DFT results

According to r2SCAN, FeRh6Ir (space group Fm-3m) has a hull distance of 0.0 meV/atom, a cohesive energy of 5.64 eV per atom, a Fermi-level density of states of 0.86 per eV per atom, a bare electronic specific heat coefficient γ of 16.24 mJ/(mol K²), a crystal density of 13.15 g/cm3 and a ΔE_f with SOC of -0.090 eV per atom.
According to r2SCAN, Y4AuSe3 (space group Cmmm, no. 65) has a hull distance of 25 meV/atom, a cohesive energy of 5.19 eV per atom, a Fermi-level density of states of 0.56 per eV per atom, a bare electronic specific heat coefficient γ of 10.48 mJ/(mol K²), a crystal density of 6.64 g/cm3 and a ΔE_f with SOC of -1.775 eV per atom.
According to r2SCAN, Sc4IrPd2 (space group R-3m, no. 166) has a hull distance of 51 meV/atom, a cohesive energy of 5.33 eV per atom, a Fermi-level density of states of 0.37 per eV per atom, a bare electronic specific heat coefficient γ of 6.16 mJ/(mol K²), a crystal density of 7.14 g/cm3 and a ΔE_f with SOC of -0.838 eV per atom.
According to r2SCAN, Sr2CaAl2P4 (space group C2/m, no. 12) has an isochoric heat capacity C_V at T = 50 K of 46.8 J/(mol K), an isochoric heat capacity C_V at T = 100 K of 115.2 J/(mol K), an isochoric heat capacity C_V at T = 200 K of 180.0 J/(mol K), an isochoric heat capacity C_V at T = 298 K of 201.6 J/(mol K), an isochoric heat capacity C_V at T = 600 K of 218.7 J/(mol K) and an isochoric heat capacity C_V at T = 1000 K of 222.3 J/(mol K).
According to r2SCAN, Sr2ScAlO5 (space group Cmc21, no. 36) has an isochoric heat capacity C_V at T = 50 K of 24.3 J/(mol K), an isochoric heat capacity C_V at T = 100 K of 71.1 J/(mol K), an isochoric heat capacity C_V at T = 200 K of 139.5 J/(mol K), an isochoric heat capacity C_V at T = 298 K of 174.6 J/(mol K), an isochoric heat capacity C_V at T = 600 K of 208.8 J/(mol K) and an isochoric heat capacity C_V at T = 1000 K of 218.7 J/(mol K).
At the r2SCAN level, Sr2AuN (space group R-3m, no. 166) shows a phonon entropy at 50 K of 35.2 J/(mol K), a phonon entropy at 100 K of 73.2 J/(mol K), a phonon entropy at 200 K of 127.6 J/(mol K), a phonon entropy at 298 K of 164.0 J/(mol K), a phonon entropy at 600 K of 231.6 J/(mol K) and a phonon entropy at 1000 K of 282.0 J/(mol K).
At the r2SCAN level, Ba5Pd2Au (space group I4/mcm, no. 140) shows a hull distance of 26 meV/atom, a cohesive energy of 3.24 eV per atom, a Fermi-level density of states of 0.61 per eV per atom, a bare electronic specific heat coefficient γ of 11.60 mJ/(mol K²), a crystal density of 6.29 g/cm3 and a ΔE_f with SOC of -0.509 eV per atom.
At the r2SCAN level, ScAlSi (space group Cmcm) shows a hull distance of 11 meV/atom, a cohesive energy of 4.71 eV per atom, a Fermi-level density of states of 0.30 per eV per atom, a bare electronic specific heat coefficient γ of 2.16 mJ/(mol K²) and a crystal density of 3.22 g/cm3.
At the PBEsol+DMFT level, WMoRh2 (space group I4/mmm) shows a Sommerfeld parameter γ of 5.248 mJ/(mol K²).
According to r2SCAN, Sm3TlC (space group Pm-3m, no. 221) (remark: 4f levels left out) has a Fermi-level density of states of 0.18 per eV per atom, a bare electronic specific heat coefficient γ of 2.15 mJ/(mol K²), a crystal density of 8.66 g/cm3 and a total DOS at the Fermi energy calculated with SOC of 0.23 per eV per atom.
At the r2SCAN+rVV10, harmonic level, ScZr2Ti3CuTe2 (space group Amm2) (element: Te) shows an ω_upper/ω_lower of the lowest phonon gap (r2SCAN, 1 if none) of 1, a zero-point energy E_ZP from r2SCAN phonons of 33.2 meV/atom, a r²SCAN-calculated S_vib at 298 K of 279.9 J/(mol K), a centroid of the Te-projected phonon DOS calculated with r2SCAN of 144 cm^-1, a mean force constant of Te (r2SCAN) of 176 N/m and an RMS displacement of Te along one axis at 0 K (r2SCAN) of 0.0325 Å.
According to PBEsol+DMFT, Ni6In2C (space group Fm-3m, no. 225) has a Sommerfeld parameter γ of 19.935 mJ/(mol K²).
At the r2SCAN level, Sr2PdCu2 (space group C2/c, no. 15) shows a hull distance of 90 meV/atom, a cohesive energy of 3.30 eV per atom, a Fermi-level density of states of 0.48 per eV per atom, a bare electronic specific heat coefficient γ of 5.60 mJ/(mol K²) and a crystal density of 5.94 g/cm3.
According to r2SCAN, IrAgZn2 (space group Fm-3m, no. 225) has a hull distance of 93 meV/atom, a cohesive energy of 3.36 eV per atom, a Fermi-level density of states of 0.32 per eV per atom, a bare electronic specific heat coefficient γ of 3.04 mJ/(mol K²), a crystal density of 12.47 g/cm3 and a ΔE_f with SOC of -0.118 eV per atom.
According to r2SCAN, Cr2Ni3Rh3 (space group Pmmm) has a hull distance of 32 meV/atom, a cohesive energy of 4.72 eV per atom, a Fermi-level density of states of 0.88 per eV per atom, a bare electronic specific heat coefficient γ of 16.56 mJ/(mol K²) and a crystal density of 9.83 g/cm3.
At the r2SCAN level, BaMg2NiZn (space group P4/mmm, no. 123) shows a hull distance of 103 meV/atom, a cohesive energy of 2.40 eV per atom, a Fermi-level density of states of 0.49 per eV per atom, a bare electronic specific heat coefficient γ of 5.75 mJ/(mol K²) and a crystal density of 4.31 g/cm3.